First-principles data

Within r2SCAN+rVV10 shifted to the HSE06 gap, HfHSBr [R3m, #160] is found to have a threshold energy for direct absorption of 1 per micrometer of 3.32 eV, a theoretical absorption edge offset above E_g of 0.24 eV, a threshold energy for direct absorption of 10 per micrometer of 3.37 eV, an absorption coefficient at 589 nm from direct transitions of 0.00 per μm and an ideal solar conversion efficiency of a 0.5 micron thick PV cell without phonon-assisted absorption of 2.0 %. manganese(II) bisulfate [P2₁/c, #14] was studied in r2SCAN+U shifted to the HSE06 gap, where its threshold energy for direct absorption of 1 per micrometer equals 6.75 eV, its theoretical absorption edge offset above E_g equals 0.39 eV, its threshold energy for direct absorption of 10 per micrometer equals 8.15 eV, its absorption coefficient at 589 nm from direct transitions equals 0.00 per μm and its ideal solar conversion efficiency of a 0.5 micron thick PV cell without phonon-assisted absorption equals 0.0 %. Within r2SCAN shifted to the HSE06 gap, BiGaO3 [Pmc21] is found to have a threshold energy for direct absorption of 1 per micrometer of 3.96 eV, a theoretical absorption edge offset above E_g of 0.30 eV, a threshold energy for direct absorption of 10 per micrometer of 4.72 eV, an absorption coefficient at 589 nm from direct transitions of 0.00 per μm and an ideal solar conversion efficiency of a 0.5 micron thick PV cell without phonon-assisted absorption of 0.0 %. Within r2SCAN shifted to the HSE06 gap, Ruddlesden-Popper Sr₂HfO₄ is found to have a threshold energy for direct absorption of 1 per micrometer of 5.83 eV, a theoretical absorption edge offset above E_g of 0.56 eV, a threshold energy for direct absorption of 10 per micrometer of 6.24 eV, an absorption coefficient at 589 nm from direct transitions of 0.00 per μm and an ideal solar conversion efficiency of a 0.5 micron thick PV cell without phonon-assisted absorption of 0.0 %. C₉H₁₂BIO₅ [P-1, #2] was studied in r2SCAN+rVV10 shifted to the HSE06 gap, where its threshold energy for direct absorption of 1 per micrometer equals 4.35 eV, its theoretical absorption edge offset above E_g equals 0.01 eV, its threshold energy for direct absorption of 10 per micrometer equals 4.48 eV, its absorption coefficient at 589 nm from direct transitions equals 0.00 per μm and its ideal solar conversion efficiency of a 0.5 micron thick PV cell without phonon-assisted absorption equals 0.0 %. K₂LiNbO₄ [C2/m, #12] was studied in r2SCAN shifted to the HSE06 gap, where its threshold energy for direct absorption of 1 per micrometer equals 6.43 eV, its theoretical absorption edge offset above E_g equals 0.63 eV, its threshold energy for direct absorption of 10 per micrometer equals 6.88 eV, its absorption coefficient at 589 nm from direct transitions equals 0.00 per μm and its ideal solar conversion efficiency of a 0.5 micron thick PV cell without phonon-assisted absorption equals 0.0 %. Within r2SCAN+U+rVV10 shifted to the HSE06 gap, FeScO₂Br₂ [Pmm2, #25] is found to have a threshold energy for direct absorption of 1 per micrometer of 2.85 eV, a theoretical absorption edge offset above E_g of 0.05 eV, a threshold energy for direct absorption of 10 per micrometer of 3.32 eV, an absorption coefficient at 589 nm from direct transitions of 0.00 per μm and an ideal solar conversion efficiency of a 0.5 micron thick PV cell without phonon-assisted absorption of 6.3 %. Within r2SCAN shifted to the HSE06 gap, Na₃Pm₂(BO₃)₃ [Amm2, #38] (remark: 4f levels left out) is found to have a threshold energy for direct absorption of 1 per micrometer of 6.13 eV, a theoretical absorption edge offset above E_g of 0.61 eV, a threshold energy for direct absorption of 10 per micrometer of 7.25 eV, an absorption coefficient at 589 nm from direct transitions of 0.00 per μm and an ideal solar conversion efficiency of a 0.5 micron thick PV cell without phonon-assisted absorption of 0.0 %. Within r2SCAN+rVV10 shifted to the HSE06 gap, SrAg₂(CO₃)₂ [P-3, #147] is found to have a threshold energy for direct absorption of 1 per micrometer of 4.81 eV, a theoretical absorption edge offset above E_g of 0.80 eV, a threshold energy for direct absorption of 10 per micrometer of 6.49 eV, an absorption coefficient at 589 nm from direct transitions of 0.00 per μm and an ideal solar conversion efficiency of a 0.5 micron thick PV cell without phonon-assisted absorption of 0.0 %. Within r2SCAN shifted to the HSE06 gap, Sn₃B₄O₉ [P2₁/c, #14] is found to have a threshold energy for direct absorption of 1 per micrometer of 4.16 eV, a theoretical absorption edge offset above E_g of 0.46 eV, a threshold energy for direct absorption of 10 per micrometer of 4.64 eV, an absorption coefficient at 589 nm from direct transitions of 0.00 per μm and an ideal solar conversion efficiency of a 0.5 micron thick PV cell without phonon-assisted absorption of 0.0 %. Mg₃TeSe₂ [Cc, #9] was studied in r2SCAN+rVV10 shifted to the HSE06 gap, where its threshold energy for direct absorption of 1 per micrometer equals 3.39 eV, its theoretical absorption edge offset above E_g equals 0.15 eV, its threshold energy for direct absorption of 10 per micrometer equals 4.43 eV, its absorption coefficient at 589 nm from direct transitions equals 0.00 per μm and its ideal solar conversion efficiency of a 0.5 micron thick PV cell without phonon-assisted absorption equals 1.9 %. Within r2SCAN+rVV10 shifted to the HSE06 gap, C₁₄H₁₈Cl₃NO₂S [P2₁, #4] is found to have a threshold energy for direct absorption of 1 per micrometer of 4.97 eV, a theoretical absorption edge offset above E_g of 0.14 eV, a threshold energy for direct absorption of 10 per micrometer of 5.42 eV, an absorption coefficient at 589 nm from direct transitions of 0.00 per μm and an ideal solar conversion efficiency of a 0.5 micron thick PV cell without phonon-assisted absorption of 0.0 %. CsV₃O₆(TeO₃)₂ [P6₃, #173] was studied in r2SCAN shifted to the HSE06 gap, where its threshold energy for direct absorption of 1 per micrometer equals 4.18 eV, its theoretical absorption edge offset above E_g equals 0.05 eV, its threshold energy for direct absorption of 10 per micrometer equals 4.49 eV, its absorption coefficient at 589 nm from direct transitions equals 0.00 per μm and its ideal solar conversion efficiency of a 0.5 micron thick PV cell without phonon-assisted absorption equals 0.0 %. Within r2SCAN shifted to the HSE06 gap, NbSbO4 [P-1] is found to have a threshold energy for direct absorption of 1 per micrometer of 3.54 eV, a theoretical absorption edge offset above E_g of 0.07 eV, a threshold energy for direct absorption of 10 per micrometer of 4.11 eV, an absorption coefficient at 589 nm from direct transitions of 0.00 per μm and an ideal solar conversion efficiency of a 0.5 micron thick PV cell without phonon-assisted absorption of 1.1 %. BaMn₂(PO₄)₂ [I4₁/acd, #142] was studied in r2SCAN+U shifted to the HSE06 gap, where its threshold energy for direct absorption of 1 per micrometer equals 5.90 eV, its theoretical absorption edge offset above E_g equals 0.48 eV, its threshold energy for direct absorption of 10 per micrometer equals 7.16 eV, its absorption coefficient at 589 nm from direct transitions equals 0.00 per μm and its ideal solar conversion efficiency of a 0.5 micron thick PV cell without phonon-assisted absorption equals 0.0 %. Within r2SCAN+rVV10 shifted to the HSE06 gap, Na₂Ag₂HgCl₆ [C2/m, #12] is found to have a threshold energy for direct absorption of 1 per micrometer of 3.36 eV, a theoretical absorption edge offset above E_g of 0.44 eV, a threshold energy for direct absorption of 10 per micrometer of 3.67 eV, an absorption coefficient at 589 nm from direct transitions of 0.00 per μm and an ideal solar conversion efficiency of a 0.5 micron thick PV cell without phonon-assisted absorption of 1.8 %. SrCa₂WO₆ [R3, #146] was studied in r2SCAN shifted to the HSE06 gap, where its threshold energy for direct absorption of 1 per micrometer equals 5.14 eV, its theoretical absorption edge offset above E_g equals 0.05 eV, its threshold energy for direct absorption of 10 per micrometer equals 5.17 eV, its absorption coefficient at 589 nm from direct transitions equals 0.00 per μm and its ideal solar conversion efficiency of a 0.5 micron thick PV cell without phonon-assisted absorption equals 0.0 %. C₈H₁₆N₆O₆S₂ [P-1, #2] was studied in r2SCAN+rVV10 shifted to the HSE06 gap, where its threshold energy for direct absorption of 1 per micrometer equals 5.35 eV, its theoretical absorption edge offset above E_g equals 0.02 eV, its threshold energy for direct absorption of 10 per micrometer equals 5.35 eV, its absorption coefficient at 589 nm from direct transitions equals 0.00 per μm and its ideal solar conversion efficiency of a 0.5 micron thick PV cell without phonon-assisted absorption equals 0.0 %. Within r2SCAN shifted to the HSE06 gap, lithium orthotellurate [R-3, #148] is found to have a threshold energy for direct absorption of 1 per micrometer of 5.57 eV, a theoretical absorption edge offset above E_g of 0.53 eV, a threshold energy for direct absorption of 10 per micrometer of 6.00 eV, an absorption coefficient at 589 nm from direct transitions of 0.00 per μm and an ideal solar conversion efficiency of a 0.5 micron thick PV cell without phonon-assisted absorption of 0.0 %. Within r2SCAN+rVV10 shifted to the HSE06 gap, K₄NiP₂S₈ [P-1, #2] is found to have a threshold energy for direct absorption of 1 per micrometer of 3.13 eV, a theoretical absorption edge offset above E_g of 0.11 eV, a threshold energy for direct absorption of 10 per micrometer of 4.52 eV, an absorption coefficient at 589 nm from direct transitions of 0.00 per μm and an ideal solar conversion efficiency of a 0.5 micron thick PV cell without phonon-assisted absorption of 2.0 %. C₄H₁₄Cl₂NO₈Sm [P2₁, #4] was studied in r2SCAN+rVV10 shifted to the HSE06 gap (remark: 4f levels left out), where its threshold energy for direct absorption of 1 per micrometer equals 6.56 eV, its theoretical absorption edge offset above E_g equals 0.07 eV, its threshold energy for direct absorption of 10 per micrometer equals 7.03 eV, its absorption coefficient at 589 nm from direct transitions equals 0.00 per μm and its ideal solar conversion efficiency of a 0.5 micron thick PV cell without phonon-assisted absorption equals 0.0 %. BaSrCu₂S₂F₂ [P4mm, #99] was studied in r2SCAN shifted to the HSE06 gap, where its threshold energy for direct absorption of 1 per micrometer equals 2.94 eV, its theoretical absorption edge offset above E_g equals 0.04 eV, its threshold energy for direct absorption of 10 per micrometer equals 3.82 eV, its absorption coefficient at 589 nm from direct transitions equals 0.00 per μm and its ideal solar conversion efficiency of a 0.5 micron thick PV cell without phonon-assisted absorption equals 5.3 %. TlBiCoCl6 [P312] was studied in r2SCAN+U+rVV10 shifted to the HSE06 gap, where its threshold energy for direct absorption of 1 per micrometer equals 3.88 eV, its theoretical absorption edge offset above E_g equals 0.22 eV, its threshold energy for direct absorption of 10 per micrometer equals 4.96 eV, its absorption coefficient at 589 nm from direct transitions equals 0.00 per μm and its ideal solar conversion efficiency of a 0.5 micron thick PV cell without phonon-assisted absorption equals 0.1 %. Within r2SCAN+rVV10 shifted to the HSE06 gap, FePS3 [C2/m] is found to have a threshold energy for direct absorption of 1 per micrometer of 2.77 eV, a theoretical absorption edge offset above E_g of 0.11 eV, a threshold energy for direct absorption of 10 per micrometer of 2.81 eV, an absorption coefficient at 589 nm from direct transitions of 0.00 per μm and an ideal solar conversion efficiency of a 0.5 micron thick PV cell without phonon-assisted absorption of 7.2 %.